r²SCAN run on Pt5Zn (C2/m) finished: elastic tensor component C11 = 306 GPa, elastic tensor component C12 = 201 GPa, elastic tensor component C13 = 210 GPa, elastic tensor component C22 = 368 GPa, elastic tensor component C23 = 170 GPa, elastic tensor component C33 = 373 GPa
r²SCAN run on Rh2HfSn (I4/mmm) finished: elastic tensor component C11 = 257 GPa, elastic tensor component C12 = 161 GPa, elastic tensor component C13 = 165 GPa, elastic tensor component C33 = 278 GPa, elastic tensor component C44 = 78.3 GPa, elastic tensor component C66 = 133 GPa
r2SCAN+rVV10 run on AsI3F6 (P-1) finished: elastic tensor component C45 = -0.4 GPa, elastic tensor component C46 = -0.1 GPa, elastic tensor component C56 = -0.9 GPa
r2SCAN+U run on ZnFeSnO4 (P4_122) finished: elastic tensor component C11 = 248 GPa, elastic tensor component C12 = 109 GPa, elastic tensor component C13 = 129 GPa, elastic tensor component C33 = 218 GPa, elastic tensor component C44 = 75.1 GPa, elastic tensor component C66 = 46.3 GPa
r²SCAN run on Ba3SrF8 (I4/mmm) finished: elastic tensor component C11 = 101 GPa, elastic tensor component C12 = 45.8 GPa, elastic tensor component C13 = 45.3 GPa, elastic tensor component C33 = 101 GPa, elastic tensor component C44 = 27.3 GPa, elastic tensor component C66 = 27.3 GPa
r²SCAN run on Sr8AgIn2 (C2/m) finished: elastic tensor component C46 = 2.6 GPa
r²SCAN run on Ba2Mg3Ga (R-3m) finished: elastic tensor component C11 = 48.6 GPa, elastic tensor component C12 = 18.1 GPa, elastic tensor component C13 = 14.1 GPa, elastic tensor component C33 = 47.7 GPa, elastic tensor component C44 = 16.0 GPa, elastic tensor component C14 = 1.0 GPa
r²SCAN run on Rh3Pd2B2 (C2/m) finished: elastic tensor component C44 = 79.2 GPa, elastic tensor component C55 = 66.3 GPa, elastic tensor component C66 = 62.0 GPa